TlIn3H4Te4 [P1] by HSE06+D3(BJ) => unit cell volume (Z = 1) 316.6 Å³